Simulation summary

## davemaoite (CaSiO₃) (space group No. 221), +2% [001] uniaxial strain, lateral dimensions fixed
DFT (r2SCAN) results
lowest optical phonon at the zone centre (negative if imaginary): 208.9 cm⁻¹
mean electronic relative permittivity: 3.559
long-wavelength refractive index (mean over directions): 1.887
birefringence (extraordinary less ordinary index): 0.008
measured: unstrained CaSiO3 (phase not stated): refractive index 1.62; unstrained CaSiO3 (wollastonite, P-1): size of the birefringence 0.014 (single crystal, at 589 nm)

## ordered Mg₁.₅Zn₀.₅SiO₄ (space group No. 164)
DFT-PBEsol results
lowest optical phonon at the zone centre (negative if imaginary): 128.1 cm⁻¹
mean electronic relative permittivity: 3.139
mean lattice thermal conductivity at 300 K: 4.123 W/(m K)
lattice thermal conductivity across the c axis at 300 K: 3.004 W/(m K)
lattice thermal conductivity along the c axis at 300 K: 6.362 W/(m K)
mean lattice thermal conductivity at 300 K with a single isotope of each element: 4.194 W/(m K)

## WRh₂ (space group No. 71)
HISS results
lowest optical phonon at the zone centre (negative if imaginary): 121.0 cm⁻¹

## BaPtZnIn (space group R3m), -0.75% uniaxial strain along [0001]
DFT-PBEsol results
lowest optical phonon at the zone centre (negative if imaginary): 62.91 cm⁻¹